First-principles data

zinc blende HgS; LDA; cell volume V (8 atoms): 197.3 Å³
LaCo₄Si₃P₉ (R3); r²SCAN+rVV10; cell volume V (hexagonal axes, 51 atoms): 718.1 Å³
LaB₄ (P4/mbm); vdW-DF3-opt2; cell volume V: 221.2 Å³; number of atoms in the cell: 20; volume per atom: 11.06 Å³
LiIrSb (P4/nmm); r²SCAN; cell volume V (6 atoms): 110.1 Å³
AlInGa6Sb8 (F-43m); r²SCAN; cell volume V: 1902 Å³; number of formula units Z: 4
Ag₂Sb₂O₇ (C2/m); MACE-MPA-0 (machine-learned potential) (remark: doubtful: it relaxed to a cell whose proportions differ from the given one's by over 8%); cell volume V (22 atoms): 355.0 Å³
Na₂Ba₂GaGe₂ (C2/m); r²SCAN; cell volume V: 861.0 Å³; number of atoms in the cell: 28; volume per atom: 30.75 Å³
In₃PSb₂ (I4/mmm); SevenNet-0 (machine-learned potential); cell volume V (Z = 2): 320.3 Å³
TaCo₂Al (P4/mmm); PET-OMat-S (machine-learned potential); cell volume V (4 atoms): 51.59 Å³
LiCa2AgBr6 (R3); r²SCAN+D4; cell volume V (hexagonal axes, Z = 3): 854.0 Å³; volume per atom: 28.47 Å³
CsZnSbBr₄Cl₂ (C2); r²SCAN; cell volume V (Z = 2): 665.3 Å³; volume per atom: 36.96 Å³
MgO (P42/mnm); rSCAN; cell volume V: 98.58 Å³; number of formula units Z: 4